## LaNd2Co in Pnma, #62
r2SCAN meta-GGA results
cell volume V (Z = 4): 463.8 Å³

## CoSi in Pnma, #62
DFT (PBE) results
unit cell volume: 93.83 Å³
number of atoms in the cell: 8
volume per atom: 11.73 Å³

## Ge3Si5 in P-4m2, #115
rev-vdW-DF2 results
cell volume: 172.0 Å³
number of formula units Z: 1

## Ga17SbO18(AsO4)6 in P1
r2SCANh results
volume of the unit cell (Z = 1): 768.2 Å³